Calculated properties

| compound | symmetry | system | experiment | functional | remark | result |
|---|---|---|---|---|---|---|
| La4Ni2C5 | Pmm2 | - | - | r2SCAN meta-GGA | - | K0 105 GPa |
| tetragonal In3Pt4Y2Ge | P-4m2, tetragonal | - | - | r2SCAN meta-GGA | - | In 5p PDOS per atom integrated over occupied states 2.2; DOS-weighted average of E − EF over occupied In 5p states -3.44 eV; Ge 4s PDOS per atom integrated over occupied states 1.4; DOS-weighted average of E − EF over occupied Ge 4s states -8.93 eV; Ge 4p PDOS per atom integrated over occupied states 2.9; DOS-weighted average of E − EF over occupied Ge 4p states -3.73 eV |
| triclinic V2OF5 | P1, triclinic | - | - | HSE06 hybrid DFT | - | max abs(m) in V atomic spheres 1.49 μB; max abs(m) in O atomic spheres 0.16 μB |
| monoclinic ScAgSi2O6 | C2/c, monoclinic | - | - | HSE06 hybrid DFT | - | theoretical energy band gap 4.72 eV |
| monoclinic CeBaCl4 | C2/c, monoclinic | - | - | r²SCAN+U | - | average Bader charge of Ba 1.63 e; average Bader charge of Ce 1.55 e; average Bader charge of Cl -0.80 e |
| orthorhombic Bi2Se3 | Pnma, orthorhombic | +1.5% shear strain between [010] and [001] | unstrained Bi2Se3 (R-3m): electron mass 0.155 m_e | DFT (PBEsol) | - | electron effective mass m* 0.19 mₑ |
| orthorhombic GaMnV2 | Immm, orthorhombic | - | - | PBEsol+DMFT at 600 K with a fixed double counting | - | magnetic-ion contribution to the states at the poorer edge of the DMFT gap (0 if there is no gap or a wide band sets it) 0.00 % |
| orthorhombic Zn2Cu3Ni3 | Pmmm, orthorhombic | - | - | r2SCAN meta-GGA | - | L* (CIELAB colour) 81; a* (CIELAB colour) 1; CIELAB b* 0.00; chroma in the CIE L*a*b* colour space 1 |
| orthorhombic ThPd3Rb2S6 | Fmmm, orthorhombic | - | - | r²SCAN+rVV10 | - | volume per atom 25.1 Å3/atom |
| monoclinic WTeO6 | P21/c, monoclinic | - | - | r2SCAN meta-GGA | - | energy above the convex hull 25 meV per atom; cohesive energy Ec 5.01 eV/atom; theoretical density 6.86 g/cm3; formation energy with SOC -1.580 eV/atom |
| Cd3Ga3Sb3Se2S | Cm | - | - | SCAN | doubtful: it includes the strain energy of another functional's geometry | alloy formation enthalpy from the R3m parent compounds CdGaSbSe and CdGaSbS 0.149 meV per atom |
| tetragonal SnBeAg2S4 | I-4, tetragonal | v_S | - | r²SCAN with HSE06 band edges | - | ZPL energy for electron capture by the +2 charge state 1.21 eV; lattice reorganization energy λ (e⁻ capture, initial q = +2) 0.48 eV; mean phonon energy of the q → q − 1 electron-capture transition with q = +2 34 meV; Huang–Rhys factor S (lower bound, electron capture, q = +2) 14.2; classical activation energy for non-radiative electron capture by a centre of charge +2 0.27 eV; Eem (radiative e⁻ capture, initial charge +2) 0.73 eV |